First-principles data

## AlB2-type CrB2 (P6/mmm)
HISS results
computed band gap: 0.0 eV
observed: band gap = 0 eV (a metal, no gap)

## CaSn(CO3)2 (R-3, rhombohedral)
HSE06 results
computed band gap: 4.8 eV